Calculated properties

1. Nb5Fe (space group P4/mmm): PBEsol+SOC (remark: doubtful) net magnetic moment 0.07 μB/atom
2. Zr2WN4 (space group P63/m, no. 176): HSE06 net magnetic moment 0.00 μB/atom
3. gray As (space group R-3m): rev-vdW-DF2 net magnetic moment 0.00 μB/atom
4. α-Fe2O3 (space group R-3c): r2SCAN+U+rVV10 net magnetic moment 0.00 μB/atom; vs experiment: saturation moment per atom = 0.002 μB (α (hematite), in a saturating field, along perpendicular to [111], weak ferromagnetic moment of canted antiferromagnet)
5. MnFeRh2 (space group Fm-3m, no. 225): r2SCAN net magnetic moment 2.27 μB/atom
6. CuTi2SbO6 (space group Amm2, no. 38): r2SCAN+rVV10 net magnetic moment 0.06 μB/atom
7. NaNiZr2F11 (space group C2/m, no. 12): r2SCAN+U net magnetic moment 0.00 μB/atom
8. Rb2Ba2IrO6 (space group C2/m, no. 12): r2SCAN net magnetic moment 0.00 μB/atom
9. La2NiIr4Si3 (space group P-4m2): r2SCAN net magnetic moment 0.00 μB/atom
10. Zr3Fe2 (space group P4/mmm): r2SCAN net magnetic moment 0.00 μB/atom
11. CsBa24O24 (space group Cmmm, no. 65): r2SCAN+rVV10 net magnetic moment 0.00 μB/atom
12. GaNb3N6 (space group Cmc21): r2SCAN net magnetic moment 0.00 μB/atom
13. Cu3SiO4 (space group C2, no. 5): r2SCANh net magnetic moment 0.00 μB/atom
14. PbCdUO6 (space group P312, no. 149): r2SCAN net magnetic moment 0.00 μB/atom
15. SrZn2MnF8 (space group I-4): r2SCAN+U net magnetic moment 0.42 μB/atom
16. Ca4LaBiTe4 (space group I4/m, no. 87): r2SCAN net magnetic moment 0.00 μB/atom